Simulation summary

Sn4SSeTe2 (space group C2/m)
functional: SevenNet-0 (machine-learned potential)
lowest ω<sub>opt</sub>(Γ) (< 0 if imaginary): -64.92 cm-1

V<sub>4</sub>SiC<sub>2</sub>As (space group P-6m2)
functional: r2SCAN
electric field gradient (EFG) V<sub>zz</sub> at silicon nuclei: -6.26 ×10²¹ V/m²
η<sub>Q</sub>(Si): 0.00
electric field gradient (EFG) V<sub>zz</sub> at carbon nuclei: 0.16 ×10²¹ V/m²
η<sub>Q</sub>(C): 0.00
electric field gradient (EFG) V<sub>zz</sub> at arsenic nuclei: -10.9 ×10²¹ V/m²
η<sub>Q</sub>(As): 0.00

BaAgC<sub>2</sub>O<sub>6</sub> (space group C2/c)
functional: r2SCAN
Néel temperature: 30 K
molecular-field ordering temperature: 43 K
paramagnetic Curie temperature θ<sub>p</sub>: -18 K
energy span of the magnon dispersion: 29 meV
maximum magnon velocity: 12 km/s
minimum spin-wave velocity: 4.0 km/s

CdZnO2 (space group Cm)
functional: r2SCAN
stiffness coefficient c<sub>44</sub>: 26.0 GPa
stiffness coefficient c<sub>55</sub>: 39.4 GPa
stiffness coefficient c<sub>66</sub>: 21.8 GPa
stiffness coefficient c<sub>15</sub>: 20.5 GPa
stiffness coefficient c<sub>25</sub>: 1.2 GPa
stiffness coefficient c<sub>35</sub>: 19.7 GPa

LaY3Te4 (space group Cmmm)
functional: r2SCAN+rVV10
calculated electronic band gap: 0.00 eV

CaCe2PN5 (space group I4/mcm)
functional: HSE06
calculated smallest direct gap: 1.63 eV
calculated E<sub>g</sub>^SOC: 1.45 eV

CsSbClF3 (space group I-42m)
functional: r2SCAN
CBM effective mass: 1.40 m_0

glassy O<sub>57.14</sub>Al<sub>28.57</sub>Mg<sub>14.29</sub>, Si-on-Al substitution
functional: HSE06
remark: this method missed its lab check; a learned potential made the glass
trap level σ over sites (vertical transition -1 → 0, energies from E<sub>v</sub>): 0.60 eV

Rb<sub>3</sub>SF (space group P4/mbm)
functional: r2SCAN+rVV10
CBM effective mass: 0.34 m_0

CdCs<sub>2</sub>Br<sub>4</sub> (space group Pnma)
functional: r2SCAN+rVV10
ΔE<sub>f</sub>: -1.64 eV atom⁻¹

Yb contact on InP(110)
functional: r2SCAN
specific interfacial energy: -2.86 J m-2

P-4m2 Ga2AsP(100) [zincblende (110)] on Fdd2 Sr3As4(010)
functional: r2SCAN+rVV10 with HSE06 band edges
valence-band edge of Ga<sub>2</sub>AsP above that of Sr<sub>3</sub>As<sub>4</sub>: -0.281 eV
conduction-band edge of Ga<sub>2</sub>AsP above that of Sr<sub>3</sub>As<sub>4</sub>: 0.348 eV

PaAgTl<sub>2</sub>Te<sub>4</sub> (space group P2/m)
functional: r2SCAN+rVV10
effective hole mass parallel to b: 0.38 m_0
m<sub>h</sub>* along [101]: 0.47 m_0
effective mass of holes at an angle of 9° to [10−1]: 0.95 m_0

Pd(111) on HfGeO4(001) (scheelite structure)
functional: r2SCAN+rVV10
interfacial separation: 1.98 Å

cubic ZnTe, Zn-on-Te antisite
functional: r2SCAN+rVV10 with HSE06 band edges
zero-phonon line (ZPL) for electron capture at q = 0: 1.23 eV
reorganisation energy λ for electron capture by a centre of charge 0: 0.82 eV
average phonon energy for electron capture in charge state 0: 9 meV
lower bound on the electron–phonon coupling strength (Huang–Rhys S) for electron capture at defect charge 0: 88.6
classical activation energy for non-radiative electron capture by a centre of charge 0: 0.05 eV

CuLaCaSe<sub>2</sub>S (space group Cmcm)
functional: r2SCAN
shear modulus: 25.6 GPa
Young's modulus: 66.2 GPa
lateral contraction ratio ν: 0.29
mass density: 4.99 g/cm^3
bulk modulus (K): 52.7 GPa
elastic anisotropy index Aᵁ: 0.80

VTiTbN<sub>4</sub> (space group P-1)
functional: r2SCAN
remark: 4f moments left out
net magnetization: 0.00 Bohr magnetons per atom

crystalline Ti<sub>3</sub>AlN<sub>4</sub> electrode on a-Al<sub>2</sub>O<sub>3</sub>, with 2 O/nm² at the interface
functional: r2SCAN
remark: a learned potential made the glass; this method failed its lab check
EWF: 4.186 eV

ErVO4 (space group I41/a), at 600 K
functional: r2SCAN
lattice thermal conductivity κ<sub>L</sub> in the a direction: 3.7 W m⁻¹ K⁻¹
lattice thermal conductivity along the b axis: 3.7 W m⁻¹ K⁻¹
lattice thermal conductivity κ<sub>l</sub> in the c direction: 3.1 W m⁻¹ K⁻¹

Cd<sub>2</sub>CaP<sub>2</sub> (space group P-3m1)
functional: r2SCAN+SOC
intrinsic Seebeck coefficient at 900 K: -272 μV K⁻¹

chalcopyrite BeSiP<sub>2</sub>
functional: HSE06
calculated smallest direct gap: 1.85 eV

MgZrPdGa (space group F-43m)
functional: HSEsol+SOC
calculated electronic band gap: 0.00 eV

Pa<sub>3</sub>LiCs<sub>3</sub>Se<sub>8</sub> (space group R-3m)
functional: r2SCAN+rVV10
calculated electronic band gap: 0.57 eV

HgCu<sub>2</sub>K<sub>2</sub>Br<sub>6</sub> (space group C2/m)
functional: r2SCAN+rVV10
distance to the convex hull: 60 meV/atom
cohesive energy E<sub>c</sub>: 2.74 eV atom⁻¹
mass density: 4.49 g/cm^3
heat of formation with spin-orbit effects included: -0.942 eV atom⁻¹